First-principles data

According to r2SCAN, Ir-193 Mossbauer data on Zr₄FeIr (No. 97) has an Ir Mössbauer isomer shift with respect to iridium metal of 2.82 mm/s.
At the r2SCAN level, the 193Ir Mössbauer spectrum of IrP3O9 (Cc) shows an Ir Mössbauer isomer shift with respect to iridium metal of -2.80 mm/s.
According to r2SCAN, Ir-193 Mossbauer data on Sc₄IrZnGa₂ (No. 166) has an Ir Mössbauer isomer shift with respect to iridium metal of 1.73 mm/s.
According to r2SCAN+rVV10, Ir-193 Mossbauer data on Sr₆IrBi₂ (No. 189) has an Ir Mössbauer isomer shift with respect to iridium metal of 1.34 mm/s.